rev-vdW-DF2 gives ordered GeS0.25Se0.75 (Pm, monoclinic) a unit-cell volume (8 atoms) of 183.6 Å³.
DFT-LDA predicts that TlIrS2 (R-3m, rhombohedral) has a cell volume V (hexagonal axes) of 233.0 Å³ and a number of formula units Z of 3.
DFT (r2SCAN) gives Ni3C2 (P-3m1, trigonal) a volume of the unit cell of 44.35 Å³ and a number of atoms in the cell of 5.
DFT (PBEsol) gives Na3AgAu2C6 (C2/m) a cell volume of 431.1 Å³, a number of formula units Z of 2 and a volume per atom of 17.96 Å³.
r2SCAN+U gives manganese(II) oxide (I-43d, cubic) a unit cell volume of 303.4 Å³, a number of atoms in the cell of 24 and a volume per atom of 12.64 Å³.
PET-MAD-S 1.6 (machine-learned potential) gives HgCu5 (Amm2) a volume of the unit cell (Z = 2) of 159.2 Å³.
r2SCAN+rVV10 predicts that BiMnS2Br (C2/m) has a cell volume V (20 atoms) of 463.2 Å³.
WC predicts that Zr3IrZnNiAl3 (P-6, hexagonal) has a cell volume of 149.3 Å³ and a number of formula units Z of 1.